First-principles data

crystal & space group & system & theory & result \\
\hline
Cs3KHg2F8 & No. 164 & - & r2SCAN meta-GGA & me* in the ab plane 0.84 m_e; electron effective mass along c 0.86 m_e \\
Sc4HfP5 & Immm & - & r2SCAN meta-GGA & average interband contribution to Im(ε) in the 800–2500 nm range 8.2 \\
KSeO2Cl & No. 11 & - & DFT (PBEsol) & low-frequency dielectric constant 34 \\
SrAu6Ga & R-3m & - & r2SCAN meta-GGA & Bader partial charge averaged over Sr sites 1.54 e; Bader partial charge averaged over Au sites -0.39 e; Bader partial charge averaged over Ga sites 0.82 e \\
Sr3InP & No. 12 & - & HSE06 hybrid DFT & computed band gap 0.0 eV \\
K2PbI2F2 & No. 139 & - & r2SCAN+rVV10 & hull distance 99 meV atom⁻¹; cohesive energy of the solid 3.38 eV per atom; density 4.57 g/cc; E_form (SOC) -1.954 eV per atom \\
SrCaAu2Zn2 & No. 164 & - & r2SCAN+D3(BJ)-ATM+SOC & cell volume per atom 23 Å^3/atom \\
HfZrPd & No. 123 & - & r2SCAN meta-GGA & electric field gradient Vzz at Hf 9.95 ×10²¹ V/m²; EFG asymmetry parameter η at the Hf site 0.00; Hf quadrupolar coupling constant CQ (absolute value) 811 MHz; highest nuclear quadrupole resonance frequency of hafnium 174 MHz; electric field gradient Vzz at Zr 2.89 ×10²¹ V/m²; EFG asymmetry parameter η at the Zr site 0.00 \\
Ca2Zn3Al & No. 194 & - & r2SCAN meta-GGA & G 44.0 GPa; Young's modulus of elasticity 105 GPa; ν 0.19; density 4.22 g/cc; bulk modulus of elasticity 56.4 GPa; universal anisotropy index (5G_V/GR + KV/KR − 6) 0.06 \\
LaMgPbH & No. 129 & - & r2SCAN meta-GGA & shortest La–H distance 2.52 Å; shortest Mg–Pb distance 2.95 Å \\
La5Ge2Bi2 & No. 64 & - & r2SCAN+rVV10 & E_form -1.1 eV per atom \\
PbB4O7 & No. 31 & substitutional Tl impurity at the Pb site & r2SCAN with HSE06 band edges & (+/0) charge transition level above the VBM 1.09 eV; donor ionization energy (+/0) 4.54 eV; acceptor ionization energy (0/−) 1.67 eV; (0/−) charge transition level below the CBM 3.95 eV \\